{"formula": "Al₄N₂PAs", "sg": "Pmm2", "xc": "r²SCAN+D3(BJ)", "unit-cell volume [Å³]": 159.8, "number of atoms in the cell": 8}
{"formula": "Hf₂VCN₂", "sg": "I4mm", "xc": "GGA-PBEsol", "remark": "not the ground state", "volume of the unit cell (Z = 2) [Å³]": 129.8}
{"formula": "Cs2NaLaSb2", "sg": "Ibam", "xc": "r²SCAN", "volume of the conventional unit cell (Z = 4) [Å³]": 1084, "volume per atom [Å³]": 45.16}
{"formula": "ordered Ge₀.₂Si₀.₈C", "sg": "Cm", "xc": "PET-OMat-S (machine-learned potential)", "unit cell volume [Å³]": 216.0, "number of atoms in the cell": 20}
{"formula": "HfVB2", "sg": "Pmn21", "xc": "GGA-PBEsol", "volume of the unit cell [Å³]": 86.21, "number of atoms in the cell": 8, "volume per atom [Å³]": 10.78}
{"formula": "Ga2AlP2As", "sg": "P3m1", "xc": "SevenNet-l3i5 (machine-learned potential)", "volume of the conventional unit cell [Å³]": 129.7, "number of atoms in the cell": 6, "volume per atom [Å³]": 21.62}
{"formula": "MgSi(BO₃)₂", "sg": "R3̄", "xc": "r²SCAN", "unit cell volume (hexagonal axes, Z = 3) [Å³]": 245.7}
{"formula": "InB₃P₄", "sg": "P4̄3m", "xc": "PET-MAD-S 1.6 (machine-learned potential)", "unit cell volume (8 atoms) [Å³]": 119.1}
{"formula": "Y₃Ni", "sg": "Cmcm", "xc": "r²SCAN", "conventional cell volume [Å³]": 430.6, "number of formula units Z": 4}
{"formula": "VNi₆Si", "sg": "P4/mmm", "xc": "GGA-PBEsol", "unit cell volume (8 atoms) [Å³]": 84.61}
{"formula": "TiO₂ (titania)", "sg": "I4̄2d", "xc": "r²SCAN", "volume of the unit cell (Z = 8) [Å³]": 291.4}
{"formula": "ZrNF (zirconium nitride fluoride)", "sg": "P4/nmm", "xc": "revPBE", "unit cell volume [Å³]": 76.27, "number of formula units Z": 2}
{"formula": "perovskite KMgF3", "sg": "Pm-3m", "xc": "GGA-PBEsol", "unit-cell volume [Å³]": 63.41, "number of formula units Z": 1}
{"formula": "Ba₂Cu₃O₄Cl₂", "sg": "I4/mmm", "xc": "HSE", "unit-cell volume (Z = 2) [Å³]": 429.9}
{"formula": "Cs₂LiRhF₆", "sg": "Fm3̄m", "xc": "r²SCAN+rVV10", "volume of the conventional unit cell (Z = 4) [Å³]": 610.0, "volume per atom [Å³]": 15.25}
{"formula": "In₄AlAs₅", "sg": "I4̄m2", "xc": "GGA-PBEsol", "volume of the conventional unit cell [Å³]": 541.6, "number of formula units Z": 2}